Simulation summary

Calculations on RbNa3Ca4Br12 (Im-3) with r2SCAN+rVV10 yield a unit-cell volume of 1262 Å³, a number of atoms in the cell of 40 and a volume per atom of 31.56 Å³. Calculations on LiAg2TaSe4 (C2) with DFT-r2SCAN yield a cell volume (Z = 4) of 867.3 Å³. With DFT-PBEsol, we obtain for vacancy-ordered double perovskite Cs2PtBr6 (Fm-3m) a unit-cell volume of 1197 Å³, a number of formula units Z of 4 and a volume per atom of 33.24 Å³. Calculations on MnIrAl2 (I4/mmm) with DFT-r2SCAN yield a conventional cell volume (Z = 2) of 109.4 Å³ and a volume per atom of 13.67 Å³. With DFT-r2SCAN, we obtain for Zn6S4SeTe (P3m1) a unit-cell volume (12 atoms) of 257.9 Å³. With DFT-r2SCAN, we obtain for CsC (P-62m) a cell volume of 383.1 Å³ and a number of formula units Z of 6. With MACE-MPA-0 (machine-learned potential), we obtain for TiPtIn (P-62m) a volume of the unit cell of 161.6 Å³ and a number of atoms in the cell of 9. With DFT-r2SCAN, we obtain for Tb2MgIr2 (C2/c) a cell volume (Z = 4) of 424.4 Å³.